DFT results

| crystal | space group | case | method | result | expt. |
|---|---|---|---|---|---|
| cubic C(111)/Si(111) interface | - | - | r2SCAN+rVV10 with HSE06 band edges | conduction-band edge of C above that of Si 3.25 eV | C on Si: Schottky barrier for electrons = 0.55 eV (lightly doped n-type, diode saturation current) |
| SmNaS₂ | R3̄m, rhombohedral | hole transport | HSE06 hybrid DFT | S (900 K, doping 1e+18 cm⁻³) 785 μV K⁻¹; S (900 K, doping 1e+19 cm⁻³) 586 μV K⁻¹; S (900 K, doping 1e+20 cm⁻³) 389 μV K⁻¹; S (900 K, doping 1e+21 cm⁻³) 197 μV K⁻¹ | - |
| Ba3Sr3Bi2N2 | P63/mmc | at 300 K | r2SCAN+rVV10 | wavenumber below which modes carry 50% of the heat in a polycrystal with 100 nm grains 46 1/cm; wavenumber below which modes carry 90% of the heat in a polycrystal with 100 nm grains 254 1/cm | - |
| ZrCu₂Na₂S₄ | C2/m, monoclinic | - | r2SCAN meta-GGA | mean vibrational frequency 179 1/cm; TD derived from the average phonon frequency 344 K; width of the widest forbidden frequency range between phonon bands 0 1/cm; zero-point energy (ZPE) 33.3 meV/atom; mass-specific isochoric heat capacity at 298 K 0.532 J g⁻¹ K⁻¹ | - |